| Crystal | Space group | Method | Result |
|---|---|---|---|
| KCaMnBr6 | P-31c | r2SCAN+U+rVV10 | Mn–Br nearest-neighbor distance 2.60 Å; Ca–Br nearest-neighbor distance 2.87 Å; K–Br nearest-neighbor distance 3.22 Å |
| La3Th2UN6 | C2/m | DFT-r2SCAN | U–N nearest-neighbor distance 2.32 Å; Th–N nearest-neighbor distance 2.52 Å; La–N nearest-neighbor distance 2.67 Å |
| Ca2Pd4GeSi3 | P-4m2 | DFT-r2SCAN | Pd–Si nearest-neighbor distance 2.42 Å; Pd–Ge nearest-neighbor distance 2.51 Å; Ca–Pd nearest-neighbor distance 3.18 Å |
| Mg3BiSb | P2_1/m | r2SCAN+rVV10 | Mg–Bi nearest-neighbor distance 2.83 Å; Mg–Sb nearest-neighbor distance 2.90 Å |
| Na2Ni5O10 | P-1 | r2SCAN+U | Ni–O nearest-neighbor distance 1.85 Å; Na–O nearest-neighbor distance 2.32 Å |
| TlRuBrCl6 | P1 | r2SCAN+rVV10 | Ru–Cl nearest-neighbor distance 2.28 Å; Br–Cl nearest-neighbor distance 2.41 Å; Tl–Cl nearest-neighbor distance 3.10 Å |
| Sr4Mg3Ga2 | C2/m | DFT-r2SCAN | Mg–Ga nearest-neighbor distance 2.88 Å; Sr–Ga nearest-neighbor distance 3.30 Å |
| Rb3TcF8 | P6_3mc | DFT-r2SCAN | Tc–F nearest-neighbor distance 1.92 Å; Rb–F nearest-neighbor distance 2.78 Å |